crystal & space group & theory & remark & result \\
\hline
CaRuO4 & I4_1/a & vdW-DF-cx & - & magnetic moment 0.00 μB per formula unit \\
Co8Ge & I4/mmm & DFT-PBEsol & - & total spin moment 11.57 μB per formula unit \\
TiMoB & Cmcm & DFT-r2SCAN & - & total spin moment per formula unit 0.00 μB \\
CaLu2ZrSeS5 & P1 & r2SCAN+rVV10 & - & total magnetic moment per formula unit 0.00 μB \\
RbCdMoF6 & Imma & r2SCAN+U & - & magnetic moment per formula unit 0.00 μB \\
CrTiNbN3 & P-3m1 & RPBE & another spin order may be lower & net magnetic moment per f.u. 2.17 μB \\
Li11O4(PO4) & P2 & DFT-r2SCAN & - & total magnetic moment 0.00 μB per formula unit \\
HoTlS2 & R-3m & MS-PBEl & not the ground state & total spin moment 4.00 μB per formula unit \\
Zr4Al3C6 & P6_3/mmc & DFT-r2SCAN & - & magnetic moment per formula unit 0.00 μB \\
KNaCuF6 & P312 & DFT-r2SCAN & - & net magnetic moment per f.u. 1.00 μB \\
U3Ru2RhSn3 & P-6 & DFT (LDA) & another spin order may be lower & net magnetic moment 4.49 μB/formula unit \\
cesium hexachloroplutonate(IV) (Cs2PuCl6) & P-3m1 & r2SCAN+rVV10 & - & magnetic moment 4.00 μB/formula unit \\
CaV4O6 & Cmcm & DFT-r2SCAN & - & total spin moment 0.00 μB/formula unit \\
Co2Zn3Sb4 & P2_1 & r2SCAN+rVV10 & - & net magnetic moment 0.00 μB/formula unit \\
YFe(BO3)2 & R-3 & DFT-HSE06 & - & net magnetic moment 0.00 μB per formula unit \\
Ga(SeH)Se & Cc & DFT-r2SCAN & - & magnetic moment 0.00 μB/formula unit \\
Pr2Zr2O5S2 & I4/mmm & TASK & another spin order may be lower & magnetic moment per formula unit 4.00 μB \\
NbTe3 & P21/m & r2SCAN+rVV10 & - & total magnetic moment 0.00 μB per formula unit \\
TaMnPd6 & P4/mmm & DFT (LDA) & - & magnetic moment 4.46 μB/formula unit \\
NiCo2FeSe4 & I-42m & DFT-r2SCAN & the magnetic order is undecided & total spin moment 1.99 μB/formula unit \\
BiMnSe3 & P2_1/m & HISS & - & magnetic moment per formula unit 3.94 μB \\
MgTiRh & P4/nmm & DFT-r2SCAN & - & total magnetic moment 0.00 μB/formula unit \\
NiAuCu2 & R3m & AM05 & - & total magnetic moment per formula unit 0.17 μB \\
MgTi3Fe4 & R-3m & DFT (LDA) & another spin order may be lower & magnetic moment 1.46 μB/formula unit \\